Computed values

With r²SCAN, we obtain for the (011) facet of intermetallic MgPt₂Ga₂ (space group Pmmn, no. 59) an E_vac − E_F of 3.91 eV.